First-principles data

[DFT-r2SCAN] Ca2IrPdSn4 (Amm2): computed band gap with spin-orbit coupling = 0.00 eV
[DFT-r2SCAN] PdPtCu6 (P4/mmm): computed band gap with spin-orbit coupling = 0.00 eV
[DFT-HSE06] Ba8HfTi7O24 (I4mm, no. 107): computed band gap with spin-orbit coupling = 3.34 eV
[DFT-r2SCAN] Hf5N2 (C2/c, no. 15): computed band gap with spin-orbit coupling = 0.00 eV
[DFT-r2SCAN] PtAl4Ge (P4/mmm): computed band gap with spin-orbit coupling = 0.00 eV
[DFT-r2SCAN] YScSn2 (Pmc2_1, no. 26): computed band gap with spin-orbit coupling = 0.00 eV
[r2SCAN+rVV10] UAsTe (P4/nmm, no. 129): computed band gap with spin-orbit coupling = 0.00 eV [measured: UAsTe (UGeTe type, I4/mmm): band gap = 0 eV (metallic, no gap)]
[DFT-r2SCAN] Hf3RhC (Cmcm, no. 63): computed band gap with spin-orbit coupling = 0.00 eV